DFT results

Crystal  Symmetry  Method  Volume scaling exponent of the magnetic moment  Incompressibility K [GPa]  experiment
tetragonal Ti2Ni9In  P4/mmm  r²SCAN  2.66  199  -
tetragonal V6MnFe  P4/mmm  r²SCAN  4.99  130  -
cubic Nb6InSn  Pm-3  r²SCAN  6.31  165  -
orthorhombic W3CrB4  Amm2  r²SCAN  2.63  320  -
orthorhombic CaFe2SiC  Cmcm  r²SCAN  2.40  116  -
Cr2GeVTe6  R3  r²SCAN+rVV10  0.72  57.6  -
orthorhombic Ca2NiRh2  Immm  r²SCAN  3.41  85.9  -
cubic Mn7Co  Im-3m  r²SCAN  0.66  89.4  -
orthorhombic ZrCr2  Cmcm  r²SCAN  2.02  81.8  ZrCr2 (C15, Fd-3m): bulk modulus = 162 GPa
hexagonal Sc6VBi2  P-62m  r²SCAN  1.12  65.5  -
RuNb3S6  P6322  r²SCAN  4.02  112  -
tetragonal CaFe4Ge6  I-42m  r²SCAN  2.50  99.1  -